At the PET-OMAD-S+D3(BJ) (machine-learned potential) level, antifluorite dilithium telluride (+2.4% strain along the [111] axis, no transverse cell relaxation) shows a strain energy of 2.169 meV/atom and a stress along the uniaxial loading direction (positive for tension) of 1.324 GPa.

At the DFT-PBEsol level, orthorhombic zinc silicon nitride (+0.75% uniaxial deformation along [100]) shows a theoretical VBM–CBM gap of 3.36 eV.

At the DFT-r2SCAN level, L11 CuPt shows a wavenumber of the lowest-lying optical phonon at the Brillouin zone centre (negative if imaginary) of 113.8 cm-1.

At the DFT-PBE level, InLiO (P4/mmm) shows a density of states N(E) averaged over approximately E_F ± 0.4 eV of 0.173 states/eV per atom.